Simulation summary

magnesium nickel boride (MgNi₃B₂) in P6₂22 | r2SCAN | unit cell volume (18 atoms) 176.6 Å³
aluminum indium nitride (Al₅InN₆) in P2/m | PBEsol | unit cell volume 108.6 Å³ | number of formula units Z 1
Zn₂Sn₂AsP₃ in C2 | HSE06 | unit cell volume (16 atoms) 374.7 Å³
C₁₄H₁₂Ag₂N₈S₂ in Aea2 | r2SCAN+rVV10 | unit cell volume 1716 Å³ | number of formula units Z 4
intermetallic LaNi₃ in R3̄m | r2SCAN | unit cell volume (hexagonal axes, 36 atoms) 541.1 Å³
C18H12 in C2/c | r2SCAN+rVV10 | unit cell volume 1098 Å³ | number of atoms in the cell 120
CdAlGaSe₃Te in P1 | PBEsol | unit cell volume (Z = 1) 188.5 Å³
intermetallic AgCuAl₂ in P6₃mc | r2SCAN | unit cell volume (Z = 2) 122.4 Å³